First-principles data

- Mn2CoGe2 (Pmma, orthorhombic), double counting: fixed, kelvin: 600: PBEsol+DMFT at 600 K with a fixed double counting, paramagnetic paramagnet's gap by DMFT 0.0 eV, paramagnet's largest lasting local moment along one axis by DMFT 3.2 μB, largest instantaneous local moment along one axis by DMFT 3.43 μB
- TlMoO3 (Fd-3m, cubic), double counting: following, kelvin: 600: PBEsol+DMFT at 600 K, paramagnetic paramagnet's gap by DMFT 0.0 eV, mass enhancement by DMFT 1.6, electronic heat capacity coefficient γ by DMFT, per formula unit 33.4 mJ/(mol K²), paramagnet's largest lasting local moment along one axis by DMFT 0.6 μB, largest instantaneous local moment along one axis by DMFT 1.66 μB
- Li2Ni7 (P-31m, trigonal), double counting: fixed, kelvin: 600: PBEsol+DMFT at 600 K with a fixed double counting, paramagnetic paramagnet's gap by DMFT 0.0 eV, mass enhancement by DMFT 2.0, electronic heat capacity coefficient γ by DMFT, per formula unit 78.1 mJ/(mol K²), paramagnet's largest lasting local moment along one axis by DMFT 0.3 μB, largest instantaneous local moment along one axis by DMFT 1.02 μB
- spinel Ni3O4, double counting: following, kelvin: 600: PBEsol+DMFT at 600 K, paramagnetic paramagnet's gap by DMFT 3.3 eV, paramagnet's largest lasting local moment along one axis by DMFT 3.8 μB, largest instantaneous local moment along one axis by DMFT 3.80 μB
- Ti3CdH (Pm-3m, cubic): PBEsol+DMFT at 600 K with a fixed double counting, paramagnetic paramagnet's gap by DMFT 0.0 eV, mass enhancement by DMFT 1.3, electronic heat capacity coefficient γ by DMFT, per formula unit 8.5 mJ/(mol K²), largest instantaneous local moment along one axis by DMFT 1.70 μB, paramagnet's largest lasting local moment along one axis by DMFT 0.2 μB
- Fe2CoPdN (P4/mmm, tetragonal), double counting: fixed, kelvin: 600: PBEsol+DMFT at 600 K with a fixed double counting, paramagnetic paramagnet's gap by DMFT 0.0 eV, paramagnet's largest lasting local moment along one axis by DMFT 2.3 μB, largest instantaneous local moment along one axis by DMFT 2.66 μB
- B2 MnNi, double counting: fixed, kelvin: 600: PBEsol+DMFT at 600 K with a fixed double counting, paramagnetic paramagnet's gap by DMFT 0.0 eV, paramagnet's largest lasting local moment along one axis by DMFT 3.6 μB, largest instantaneous local moment along one axis by DMFT 3.77 μB; vs measured: MnNi (L1_0, P4/mmm): band gap = 0 eV (a metal, no gap)
- Mn2TlAsTe (I4mm), double counting: following, kelvin: 600: PBEsol+DMFT at 600 K, paramagnetic paramagnet's gap by DMFT 0.8 eV, paramagnet's largest lasting local moment along one axis by DMFT 4.6 μB, largest instantaneous local moment along one axis by DMFT 4.64 μB